Computed values

WGe₂ (tungsten germanide) (I4/mmm, tetragonal), spin-orbit: if heavy by derived from Eliashberg theory (on r²SCAN's linear response, with PBEsol's spin-orbit correction) → B_c(0 K) 0 mT